When BaV6O11 in P63/mmc is calculated with r²SCAN+U, the unit cell volume is 392.4 Å³ and the number of atoms in the cell is 36.